Q: What does r²SCAN+rVV10 give for AgMg₂AlSe₄ (I4̄2m, tetragonal)?
A: The volume of the unit cell is 402.6 Å³ and the number of formula units Z is 2.

Q: What does DFT-HSE06 give for Cd₃HgSeS₃ (Imm2, orthorhombic)?
A: The volume of the unit cell (32 atoms) is 848.9 Å³.